Task: estimate the DFT (PBEsol) result for ZrNbMo2 [Fm-3m, no. 225].
Answer: density 9.159 g/cm³, mean distance to the nearest neighbour 2.808 Å, lattice constant a 6.485 Å and mean distance from the Zr site to its 8 nearest neighbours 2.808 Å

Task: estimate the DFT (r2SCAN) result for platinum(II) bromide [Pnnm, no. 58].
Answer: density 6.81 g/cm³, energy above competing phases 41 meV/atom and cohesive energy 3.06 eV/atom
Experimentally, PtBr2 (phase not stated) has a density of 6.652 g/cm³ and a cohesive energy of 2.96 eV per atom (heats of formation).

Q: What does r2SCAN+rVV10 give for SrThZn4Ge4 [P4/mmm, no. 123]?
A: The density is 7.30 g/cm³, the energy above competing phases is 50 meV/atom, the cohesive energy is 3.53 eV/atom and the states at Fermi level is 0.23 per eV per atom.

Q: What does DFT (r2SCAN) give for NaIr2O6 [P-31m]?
A: The density is 7.16 g/cm³, the energy above competing phases is 30 meV/atom, the cohesive energy is 4.55 eV/atom and the states at Fermi level is 0.10 per eV per atom.

Q: What does r2SCAN+rVV10 give for Sr2(CN2)F2 [P-3m1, no. 164]?
A: The density is 3.62 g/cm³, the energy above competing phases is 9 meV/atom and the cohesive energy is 5.69 eV/atom.

Q: What does DFT (r2SCAN) give for ZnBeGeO4 [Pnma, no. 62]?
A: The density is 5.37 g/cm³, the energy above competing phases is 49 meV/atom and the cohesive energy is 5.01 eV/atom.

Q: What does DFT (r2SCAN) give for potassium vanadium trifluoride [P63/mmc, no. 194]?
A: The density is 3.10 g/cm³ and the cohesive energy is 4.59 eV/atom.

Task: estimate the DFT (r2SCAN) result for K4CuO4 [I-4, no. 82].
Answer: density 2.67 g/cm³ and cohesive energy 3.11 eV/atom

Q: What does DFT (r2SCAN) give for Li4TiAl2 [I4/mmm, no. 139]?
A: The density is 1.77 g/cm³, the energy above competing phases is 22 meV/atom, the cohesive energy is 2.78 eV/atom and the states at Fermi level is 0.45 per eV per atom.

Q: What does DFT (r2SCAN) give for Ce2CdSb4 [P-4m2, no. 115]?
A: The density is 7.03 g/cm³, the energy above competing phases is -16 meV/atom, the cohesive energy is 3.61 eV/atom and the states at Fermi level is 0.49 per eV per atom.

Task: estimate the DFT (r2SCAN) result for HfRhSn [P-62c, no. 190].
Answer: density 11.88 g/cm³, energy above competing phases -79 meV/atom, cohesive energy 5.79 eV/atom and states at Fermi level 0.38 per eV per atom

Q: What does DFT (r2SCAN) give for NaGdAg6O8 [Pm-3, no. 200]?
A: The density is 7.37 g/cm³, the energy above competing phases is 18 meV/atom, the cohesive energy is 3.70 eV/atom and the states at Fermi level is 0.38 per eV per atom.

Q: What does DFT (r2SCAN) give for Mg2Ga2O5 [C2/m, no. 12]?
A: The density is 4.93 g/cm³, the energy above competing phases is 41 meV/atom and the cohesive energy is 5.06 eV/atom.

Task: estimate the DFT (r2SCAN) result for Cu2Cr3SbS8 [R-3m, no. 166].
Answer: density 4.36 g/cm³, energy above competing phases -23 meV/atom, cohesive energy 3.94 eV/atom and states at Fermi level 0.03 per eV per atom

Task: estimate the DFT (r2SCAN) result for B2 ScPt [Pm-3m, no. 221].
Answer: density 11.25 g/cm³, cohesive energy 6.16 eV/atom and states at Fermi level 0.54 per eV per atom

Q: What does r2SCAN+rVV10 give for PtGaO2 [R-3m, no. 166]?
A: The density is 11.11 g/cm³, the energy above competing phases is 30 meV/atom, the cohesive energy is 5.16 eV/atom and the states at Fermi level is 0.12 per eV per atom.